DFT results

We ran r²SCAN on HoRhZn in Pnma and found that its volume-normalised absorption cross-section of a small spherical particle in water over 400–700 nm is 14 μm²/μm³ and its volume-normalised absorption cross-section of a small spherical particle in water over 700–1350 nm is 5.2 μm²/μm³.

We ran r²SCAN on NiCo2Se4 in Fd-3m and found that its volume-normalised absorption cross-section of a small spherical particle in water over 400–700 nm is 17 μm²/μm³ and its volume-normalised absorption cross-section of a small spherical particle in water over 700–1350 nm is 6.2 μm²/μm³.

We ran r²SCAN on HfPdCu4 in F-43m and found that its volume-normalised absorption cross-section of a small spherical particle in water over 400–700 nm is 15 μm²/μm³ and its volume-normalised absorption cross-section of a small spherical particle in water over 700–1350 nm is 8.2 μm²/μm³.

When Ba2PtAs3 in Fmmm is calculated with r2SCAN+rVV10, the volume-normalised absorption cross-section of a small spherical particle in water over 400–700 nm is 14 μm²/μm³ and the volume-normalised absorption cross-section of a small spherical particle in water over 700–1350 nm is 5.7 μm²/μm³.

When RuZnSn4 in I4/mcm is calculated with r²SCAN, the volume-normalised absorption cross-section of a small spherical particle in water over 400–700 nm is 7.4 μm²/μm³ and the volume-normalised absorption cross-section of a small spherical particle in water over 700–1350 nm is 2.2 μm²/μm³.

We ran r²SCAN on Pt4Cu3Ga in I4/mmm and found that its volume-normalised absorption cross-section of a small spherical particle in water over 400–700 nm is 16 μm²/μm³ and its volume-normalised absorption cross-section of a small spherical particle in water over 700–1350 nm is 5.3 μm²/μm³.

We ran r2SCAN+rVV10 on CdI2-type titanium ditelluride and found that its volume-normalised absorption cross-section of a small spherical particle in water over 400–700 nm is 15 μm²/μm³ and its volume-normalised absorption cross-section of a small spherical particle in water over 700–1350 nm is 6.5 μm²/μm³.

When LaSc2Au4Zn in R-3m is calculated with r²SCAN, the volume-normalised absorption cross-section of a small spherical particle in water over 400–700 nm is 26 μm²/μm³ and the volume-normalised absorption cross-section of a small spherical particle in water over 700–1350 nm is 4.5 μm²/μm³.

When LaPd2Cu in Pnma is calculated with r²SCAN, the volume-normalised absorption cross-section of a small spherical particle in water over 400–700 nm is 14 μm²/μm³ and the volume-normalised absorption cross-section of a small spherical particle in water over 700–1350 nm is 5.9 μm²/μm³.

When Y2SnAs in R-3m is calculated with r2SCAN+rVV10, the volume-normalised absorption cross-section of a small spherical particle in water over 400–700 nm is 19 μm²/μm³ and the volume-normalised absorption cross-section of a small spherical particle in water over 700–1350 nm is 7.9 μm²/μm³.

When PbNbS2 in P6_3/mmc is calculated with r²SCAN, the volume-normalised absorption cross-section of a small spherical particle in water over 400–700 nm is 14 μm²/μm³ and the volume-normalised absorption cross-section of a small spherical particle in water over 700–1350 nm is 8.8 μm²/μm³.

When YMg14Si in Amm2 is calculated with r²SCAN, the volume-normalised absorption cross-section of a small spherical particle in water over 400–700 nm is 9.3 μm²/μm³ and the volume-normalised absorption cross-section of a small spherical particle in water over 700–1350 nm is 2.1 μm²/μm³.

We ran r²SCAN on ScZr3C2Te2 in P3m1 and found that its volume-normalised absorption cross-section of a small spherical particle in water over 400–700 nm is 16 μm²/μm³ and its volume-normalised absorption cross-section of a small spherical particle in water over 700–1350 nm is 6.9 μm²/μm³.

We ran r²SCAN on TiRh5Al4 in P4/mmm and found that its volume-normalised absorption cross-section of a small spherical particle in water over 400–700 nm is 16 μm²/μm³ and its volume-normalised absorption cross-section of a small spherical particle in water over 700–1350 nm is 5.3 μm²/μm³.

When Ir2ZnIn2 in C2/c is calculated with r²SCAN, the volume-normalised absorption cross-section of a small spherical particle in water over 400–700 nm is 16 μm²/μm³ and the volume-normalised absorption cross-section of a small spherical particle in water over 700–1350 nm is 5.4 μm²/μm³.

We ran r²SCAN on MnRh3 in Pm-3m and found that its volume-normalised absorption cross-section of a small spherical particle in water over 400–700 nm is 9.7 μm²/μm³ and its volume-normalised absorption cross-section of a small spherical particle in water over 700–1350 nm is 2.2 μm²/μm³.

When Rh4Ir in I4/m is calculated with r²SCAN, the volume-normalised absorption cross-section of a small spherical particle in water over 400–700 nm is 6.3 μm²/μm³ and the volume-normalised absorption cross-section of a small spherical particle in water over 700–1350 nm is 1.5 μm²/μm³.

We ran r2SCAN+rVV10 on Ba2Sb3 in Immm and found that its volume-normalised absorption cross-section of a small spherical particle in water over 400–700 nm is 13 μm²/μm³ and its volume-normalised absorption cross-section of a small spherical particle in water over 700–1350 nm is 3.5 μm²/μm³.

We ran r2SCAN+rVV10 on Sr2SnBi4 in P-4m2 and found that its volume-normalised absorption cross-section of a small spherical particle in water over 400–700 nm is 16 μm²/μm³ and its volume-normalised absorption cross-section of a small spherical particle in water over 700–1350 nm is 8.0 μm²/μm³.

When LaAu2Ga2 in P4/nmm is calculated with r²SCAN, the volume-normalised absorption cross-section of a small spherical particle in water over 400–700 nm is 23 μm²/μm³ and the volume-normalised absorption cross-section of a small spherical particle in water over 700–1350 nm is 5.6 μm²/μm³.

When Y6SnSe5 in C2/m is calculated with r2SCAN+rVV10, the volume-normalised absorption cross-section of a small spherical particle in water over 400–700 nm is 20 μm²/μm³ and the volume-normalised absorption cross-section of a small spherical particle in water over 700–1350 nm is 21 μm²/μm³.

When Ga3Al11 in Immm is calculated with r²SCAN, the volume-normalised absorption cross-section of a small spherical particle in water over 400–700 nm is 3.6 μm²/μm³ and the volume-normalised absorption cross-section of a small spherical particle in water over 700–1350 nm is 1.0 μm²/μm³.

We ran r²SCAN on Sc3Se2S in Immm and found that its volume-normalised absorption cross-section of a small spherical particle in water over 400–700 nm is 38 μm²/μm³ and its volume-normalised absorption cross-section of a small spherical particle in water over 700–1350 nm is 7.9 μm²/μm³.

When Au6Sn2Ge in C2/m is calculated with r²SCAN, the volume-normalised absorption cross-section of a small spherical particle in water over 400–700 nm is 14 μm²/μm³ and the volume-normalised absorption cross-section of a small spherical particle in water over 700–1350 nm is 2.9 μm²/μm³.